DFT results

compound & space group & method & net moment [μB per atom] \\
\hline
RuFe8S8 & #225 & r²SCAN & 0.00 \\